{"formula": "Pb4SSe2Te", "sg": "R3m", "case": "10% unlike-species pairs, R3m ordering", "xc": "DFT (LDA)", "remark": "doubtful: it includes the strain energy of another functional's geometry", "energy relative to the R3m ordering with 20% unlike pairs [meV per atom]": 0.878}